DFT results

We ran r2SCAN+U on MnW3(PO4)6 [R3] and found that its ab-plane hole mass is 11 mₑ and its c-axis hole effective mass is 6.6 mₑ.

When W2Mo2Se3Te5 [P3m1] (-4.5% biaxial strain in the (0001) plane, other dimensions held) is calculated with optB88-vdW, the electron effective mass is 0.42 mₑ.